Simulation summary

Ge₅Si₃C₂ (R3m) by HSE06 -> volume of the conventional unit cell (hexagonal axes, 30 atoms) 522.0 Å³
BeLa (Pm3̄m) by r2SCAN -> unit cell volume (Z = 1) 47.17 Å³, volume per atom 23.59 Å³
AlTi (P6̄m2) by PET-OMat-S (machine-learned potential) -> unit cell volume (Z = 1) 33.24 Å³
4H-Si (P6₃/mmc) by LDA -> cell volume 156.4 Å³, number of atoms in the cell 8
rock-salt InSb (Fm-3m) by r2SCAN -> cell volume V (Z = 4) 225.5 Å³, volume per atom 28.19 Å³
SnGaPt₄ (P4/mmm) by LAK -> volume of the conventional unit cell (Z = 1) 112.7 Å³, volume per atom 18.79 Å³
Rb2AsBr5 (I4mm) by r2SCAN+D4 -> volume of the unit cell 577.1 Å³, number of formula units Z 2, volume per atom 36.07 Å³
SrSc2Hf4S12 (P-31m) by r2SCAN+rVV10 -> conventional cell volume 451.4 Å³, number of atoms in the cell 19
Zn2SiSe4 (I-42d) by PBEsol -> volume of the conventional unit cell 630.3 Å³, number of formula units Z 4, volume per atom 22.51 Å³
TlSe-type InTlSe₂ by r2SCAN+rVV10 -> cell volume V (16 atoms) 445.6 Å³
CdRuBaH₆ (Cm) by PET-OMAD-S+D3(BJ) (machine-learned potential) -> cell volume V (Z = 2) 201.6 Å³
trigonal kalsilite (AlKSiO₄) by HSE06 -> unit-cell volume (14 atoms) 203.8 Å³, volume per atom 14.56 Å³
Al₃Ag₅F₁₄ (P4/mnc) by r2SCAN+D4 -> volume of the conventional unit cell 545.6 Å³, number of formula units Z 2
GeSi₇ (Pmm2) by GFN1-xTB (tight binding) -> volume of the conventional unit cell 178.2 Å³, number of formula units Z 1
Na6S5O (P3) by MACE-MPA-0 (machine-learned potential) -> volume of the unit cell 271.8 Å³, number of atoms in the cell 12
Ag₄SiGeSe₂Te₄ (Cm) by PBEsol -> unit cell volume 670.0 Å³, number of formula units Z 2
WC (P6₃mc) by r2SCAN -> cell volume 101.6 Å³, number of atoms in the cell 8
Be₄Cd₂S₃Se₃ (P3m1) by HSE06 -> volume of the unit cell (12 atoms) 229.8 Å³
AlTi₂N MAX phase by r2SCAN -> unit cell volume 104.5 Å³, number of formula units Z 2, volume per atom 13.06 Å³
RhPd6Pt (P4/mmm) by r2SCAN -> cell volume 119.1 Å³, number of atoms in the cell 8, volume per atom 14.89 Å³
Al₂InScN₄ (P2/m) by PBEsol -> conventional cell volume 80.54 Å³, number of atoms in the cell 8
AlIn₃Pd₂ (Cmmm) by PBEsol -> volume of the unit cell 488.1 Å³, number of formula units Z 4
GeSiO₄ (Pmn2₁) by MACE-MPA-0 (machine-learned potential) -> unit-cell volume 106.6 Å³, number of formula units Z 2
ZnSr₂N₂ (I4/mmm) by PBE -> unit cell volume (10 atoms) 194.1 Å³, volume per atom 19.41 Å³